iron hemiboride (Fe2B) (I4/mcm), biaxial ε_∥ = +1.2%, (001) plane; DFT (PBEsol); unit cell dimension a 5.047 Å; c-axis lattice parameter 4.128 Å; crystal density 7.736 g/cm^3; average nearest-neighbor distance ⟨d_NN⟩ 2.121 Å; shortest B nearest-neighbour distance 2.064 Å; distance from B to its farthest first-shell neighbor 2.149 Å; vs lab value: unstrained Fe2B (I4/mcm): density = 7.43 g/cm³; unstrained Fe2B (tetragonal, I4/mcm): a = 5.132 Å